Computed values

Within PET-MAD-S 1.6 (machine-learned potential), GaBF$_4$ (I-42m, tetragonal) is found to have a softest optical mode frequency at q = 0 (negative if unstable) of -32.49 cm^-1.
Within HSE, Rb$_2$FeRuO$_6$ (R3m, rhombohedral) (remark: doubtful) is found to have a calculated bandgap energy of 1.4 eV.
Within GGA-PBEsol, ZrTiPt$_2$Si$_2$ (R3m, rhombohedral) is found to have a harmonic average of the effective mass of holes over crystal directions of 0.623 mₑ.
K6OI2Cl2 (C2/m) was studied in r2SCAN+SOC, where its valence-band spin splitting equals 0.00 meV, its linear spin-splitting coefficient for holes equals 0.00 eV Å, its conduction-band spin splitting Δ$_c$ equals 0.00 meV and its linear spin-splitting coefficient of the conduction band equals 0.00 eV Å.
CeCs2F6 (Cmcm, orthorhombic) was studied in r2SCAN+rVV10, where its total magnetic moment per atom equals 0.0 μB per atom.
Electrons as charge carriers in Ge$_4$SeS$_3$ (P-1, triclinic) was studied in r2SCAN+SOC, where its thermopower at 600 K for a doping level of 1e+18 cm⁻³ equals -651 μV/K, its thermopower at 600 K for a doping level of 1e+19 cm⁻³ equals -453 μV/K, its thermopower at 600 K for a doping level of 1e+20 cm⁻³ equals -262 μV/K and its thermopower at 600 K for a doping level of 1e+21 cm⁻³ equals -91 μV/K.
Within PBEsol+SOC, hexagonal HfB$_2$ is found to have a resistivity at 300 K with current parallel to a of 5.0 micro-ohm cm and a c-axis resistivity at 300 K of 6.1 micro-ohm cm. Measurements on it find a resistivity of 11 μΩ cm and a resistivity of 9 μΩ cm (hexagonal).
O incorporated on the N sublattice in CaMg$_3$GeN$_4$ (Cm, monoclinic) (site 2a at 0.73 0 0.33) was studied in r2SCAN with HSE06 band edges (remark: further charges may be stable), where its (+/−) transition level above the valence band equals 2.17 eV.
La$_5$MgRe$_3$O$_{16}$ (P-1, triclinic) was studied in HSE, where its calculated E$_g$^dir equals 1.54 eV.
Pt$_7$InGe$_2$ (I4/mmm, tetragonal) was studied in r²SCAN (remark: metallic, and in good metals electrons carry most of the heat), where its K/μ equals 3.62, its longitudinal acoustic velocity equals 4.16 km s⁻¹, its shear sound velocity equals 1.87 km s⁻¹, its Debye-averaged speed of sound equals 2.11 km s⁻¹, its Θ$_D$ equals 247 K and its κ$_L$,min equals 0.68 W/(m·K).
Within HSE, the (11-20) surface of CoSnO3 (R3c) (ending in O over O and O, from the bulk band edges) is found to have a surface electron affinity χ of 5.3 eV.
Ba$_2$Zn$_4$In$_3$Al (P-4m2, tetragonal) was studied in r²SCAN, where its stiffness matrix element C$_{11}$ equals 87.4 GPa, its stiffness matrix element C$_{12}$ equals 17.1 GPa, its stiffness matrix element C$_{13}$ equals 36.0 GPa, its stiffness matrix element C$_{33}$ equals 77.6 GPa, its stiffness matrix element C$_{44}$ equals 23.4 GPa and its stiffness matrix element C$_{66}$ equals 24.4 GPa.
Within r2SCAN+rVV10, the (0 1 0) face of SnS (Cmcm, orthorhombic) is found to have a γ$_{surf}$ of 0.2 J/m^2.
Within HSE, a native Mo interstitial in Bi$_2$Mo$_3$O$_{12}$ (P2$_1$/c, monoclinic) is found to have a (6+/5+) transition level above the valence band of 1.34 eV, a (6+/5+) transition level below the conduction band of 2.34 eV, a (3+/2+) triple donor level above the valence band of 2.60 eV, a (3+/2+) triple donor level below the conduction band of 1.08 eV, a (2+/+) double donor level above the valence band of 3.30 eV and a (2+/+) double donor level below the conduction band of 0.38 eV.
Within r2SCAN+rVV10, LaNi$_2$B$_2$ (C2/c, monoclinic) is found to have a cell volume per atom of 13 Å³ per atom.
SrCoGe (P4/nmm, tetragonal) was studied in r2SCAN+rVV10, where its stiffness matrix element C$_{11}$ equals 97.9 GPa, its stiffness matrix element C$_{12}$ equals 3.0 GPa, its stiffness matrix element C$_{13}$ equals 17.4 GPa, its stiffness matrix element C$_{33}$ equals 27.4 GPa, its stiffness matrix element C$_{44}$ equals 20.0 GPa and its stiffness matrix element C$_{66}$ equals 37.9 GPa.